{"formula": "AlVO4", "sg": "P2/c", "xc": "SevenNet-l3i5 (machine-learned potential)", "wavenumber of the lowest-lying optical phonon at the Brillouin zone centre (negative if imaginary) [1/cm]": 133.6}